According to DFT-r2SCAN, Au2ZrGa [I4/mmm] has an intraband plasma frequency of 5.38 eV, a v_F,rms of 6.56 ×10⁵ m/s, a product of electrical resistivity ρ and carrier mean free path λ of 12.1 ×10⁻¹⁶ Ω m², a lowest plasma frequency ω_p of 4.99 eV, a maximum plasma frequency of 6.08 eV and a ρλ along the most favorable axis of 9.11 ×10⁻¹⁶ Ω m².

At the MACE-MPA-0 (machine-learned potential) level, Mg5STe4 [I-4m2] shows a formation energy of -0.98 eV/atom.

According to DFT-r2SCAN, Au1 Ba1 In2 Pd1(101) [No. 129] (outermost layer Au, subsurface In) has a mean of the two principal surface stresses (tension positive) of 0.3 N/m.

According to MACE-MPA-0 (machine-learned potential), Au1 Co1 S2 [No. 166] has a lowest optical-branch frequency at the BZ center (negative for an imaginary mode) of 77.26 cm⁻¹.

At the DFT-r2SCAN level, Ga2 Sc1 Zn1 [No. 123] shows a worst-axis resistivity scaling figure of merit ρ_0 × λ of 13.9 ×10⁻¹⁶ Ω m².

According to r2SCAN+U, Ba1 H2 Ni3 O10 V2 [No. 166] (remark: without LO-TO splitting) has a highest phonon wavenumber at q = 0 (without LO–TO splitting) of 3259 cm⁻¹.

At the PET-OMat-S (machine-learned potential) level, Ca1 Cu2 P1 Si1 [No. 107] (remark: without LO-TO splitting) shows a highest phonon wavenumber at q = 0 (without LO–TO splitting) of 419 cm⁻¹.

At the r2SCAN+rVV10 level, the interface between Au (001) and rutile-type IrO2 (101) shows a work of separation (WoS) of 1.48 J/m^2, a work of adhesion (capped at twice the metal surface energy) of 1.48 J/m^2, a Young's contact angle of 86 deg and an interfacial separation of 1.85 angstrom.

At the DFT-r2SCAN level, Ga2 Rh2 Y1 [No. 129] shows a 400–700 nm absorption cross section per volume of a sphere in water in the small-particle limit of 19 μm²/μm³ and a 700–1350 nm absorption cross section per volume of a sphere in water in the small-particle limit of 5.0 μm²/μm³.

At the DFT-r2SCAN level, Ga2 N6 Sc3 Y1 [No. 10] shows a formation energy of -1.36 eV/atom.

Experimentally, CuAu3 (ordered L1_2, Pm-3m) has a band gap of 0 eV (metallic, no gap). At the DFT-r2SCAN level, CuAu3 [P4/mmm] shows a computed SOC-corrected band gap of 0.00 eV.

At the DFT-r2SCAN level, Ta5Nb5Mo2 [C2/m] shows a 5d orbital population per Ta atom (occupied states) of 3.9, a band center ε_5d − E_F of occupied Ta states of -1.77 eV, a 4d orbital population per Nb atom (occupied states) of 4.3, a band center ε_4d − E_F of occupied Nb states of -1.77 eV, a 4d orbital population per Mo atom (occupied states) of 5.3 and a band center ε_4d − E_F of occupied Mo states of -1.93 eV.

At the SevenNet-l3i5 (machine-learned potential) level, Cs3 K1 Rb2 S6 [No. 44] shows a formation energy of -0.94 eV/atom.

According to r2SCAN+U+rVV10, I4 Mn1 Ra1 [No. 141] has a 3d orbital population per Mn atom (occupied states) of 5.3, a centroid of the occupied Mn 3d PDOS (E_VBM = 0) of -3.28 eV, a 5p orbital population per I atom (occupied states) of 5.7 and a centroid of the occupied I 5p PDOS (E_VBM = 0) of -1.04 eV.

At the HSEsol level, NiSn [P63/mmc] (+1.5% uniaxial strain along [0001], other dimensions held) shows a DOS within ~0.2 eV of E_F of 0.391 states/eV per atom, a Fermi-surface average of v_F of 9.428 10⁵ m/s, a strain energy per atom of 2.411 meV per atom and a longitudinal stress in uniaxial tension (+) or compression (−) of 3.060 GPa.

According to DFT-r2SCAN, the (100) surface of Ti7SiN8 [Fm-3m] (ending in N over Ti4N2) has a workfunction of 2.53 eV.